DFT results

intermetallic HfFe$_{3}$Co$_{8}$Ga$_{4}$ (#166)
functional: DFT-r2SCAN
unit cell volume (hexagonal axes): 573.1 Å³
number of formula units Z: 3

magnesium indium sulfide Mg$_{3}$In$_{2}$S$_{6}$ (#146)
functional: DFT-HSE06
unit cell volume (hexagonal axes): 823.4 Å³
number of formula units Z: 3

PdCoNi2Ge2 (P-6m2)
functional: rVV10
unit-cell volume (6 atoms): 78.90 Å³

Co4SiGe3 (Cm)
functional: BEEF-vdW
volume of the unit cell: 207.9 Å³
number of formula units Z: 2

Cd$_{2}$SSe (#186)
functional: DFT-r2SCAN
unit-cell volume: 216.6 Å³
number of formula units Z: 2

cadmium manganese oxide Cd$_{3}$MnO$_{4}$ (#221)
functional: DFT-PBEsol
volume of the unit cell (Z = 1): 100.1 Å³
volume per atom: 12.52 Å³

anti-NiAs-type niobium mononitride
functional: DFT-r2SCAN
unit cell volume (4 atoms): 43.64 Å³
volume per atom: 10.91 Å³

GaAgPH (#156)
functional: rMS-RPBEl
conventional cell volume: 66.78 Å³
number of formula units Z: 1
volume per atom: 16.70 Å³

V$_{2}$CO (#160)
functional: OFR2
unit cell volume (hexagonal axes): 107.8 Å³
number of atoms in the cell: 12
volume per atom: 8.979 Å³

CuSbSe (Pmn21)
functional: DFT-PBEsol
conventional cell volume (6 atoms): 124.1 Å³
volume per atom: 20.68 Å³

manganese niobium carbide MnNbC$_{2}$ (#194)
functional: DFT-PBEsol
cell volume V (Z = 2): 75.70 Å³
volume per atom: 9.463 Å³

intermetallic TiCuIn (#63)
functional: DFT-r2SCAN
cell volume V (12 atoms): 196.6 Å³